DFT results

DFT-PBEsol run on ordered Hg0.5Cd0.5Se (space group R3m) finished: D_calc = 6.830 g/cc, mean NN distance = 2.646 Å, unit-cell edge length a = 4.330 Å, cell parameter along the c axis = 21.15 Å, average distance from the Cd site to its 4 nearest neighbors = 2.642 Å
DFT-r2SCAN run on AgPb2InS4 (space group C2/m) finished: D_calc = 6.78 g/cc, decomposition energy ΔEd (compound minus competing phases) = 49 meV atom⁻¹, cohesive energy = 3.41 eV/atom
DFT-r2SCAN run on LaVO4 (space group P2_1/c) finished: D_calc = 5.04 g/cc, decomposition energy ΔEd (compound minus competing phases) = 10 meV atom⁻¹, cohesive energy = 6.60 eV/atom
DFT-r2SCAN run on NaSbO2 (space group C2/c) finished: D_calc = 4.75 g/cc, decomposition energy ΔEd (compound minus competing phases) = 13 meV atom⁻¹, cohesive energy = 3.94 eV/atom
DFT-r2SCAN run on RaNi12B6 (space group Cmc2_1) finished: D_calc = 8.24 g/cc, decomposition energy ΔEd (compound minus competing phases) = -4 meV atom⁻¹, cohesive energy = 5.25 eV/atom, DOS at the Fermi level = 0.38 per eV per atom
r²SCAN+rVV10 run on K2AgF6 (space group I4/mmm) finished: D_calc = 3.68 g/cc, decomposition energy ΔEd (compound minus competing phases) = -43 meV atom⁻¹, cohesive energy = 3.18 eV/atom
r²SCAN+rVV10 run on NaAlI4 (space group I-4) finished: D_calc = 3.55 g/cc, cohesive energy = 2.76 eV/atom
DFT-r2SCAN run on Na3Si5B3O16 (space group P63) finished: D_calc = 2.80 g/cc, decomposition energy ΔEd (compound minus competing phases) = 26 meV atom⁻¹, cohesive energy = 6.12 eV/atom
r²SCAN+rVV10 run on HgBe4S5 (space group I-4) finished: D_calc = 4.10 g/cc, decomposition energy ΔEd (compound minus competing phases) = 46 meV atom⁻¹, cohesive energy = 4.16 eV/atom
r²SCAN+rVV10 run on Ba2AcAu3Si3 (space group P6_3/mmc) finished: D_calc = 8.29 g/cc, decomposition energy ΔEd (compound minus competing phases) = 24 meV atom⁻¹, cohesive energy = 4.54 eV/atom, DOS at the Fermi level = 0.48 per eV per atom
DFT-PBEsol run on LiTaO3 (space group P6_322) finished: D_calc = 8.025 g/cc, mean NN distance = 2.005 Å, unit-cell edge length a = 4.971 Å, cell parameter along the c axis = 4.562 Å, average distance from the Ta site to its 3 nearest neighbors = 1.994 Å [lab value: LiTaO3 (3m, R3c): density 7.45 g/cm³ (single crystal)]
DFT-r2SCAN run on defect chalcopyrite ZnGa2Te4 (space group I-4) finished: D_calc = 5.51 g/cc, decomposition energy ΔEd (compound minus competing phases) = -16 meV atom⁻¹, cohesive energy = 2.79 eV/atom [lab value: density 5.67 g/cm³ (defect chalcopyrite, structure type marked uncertain)]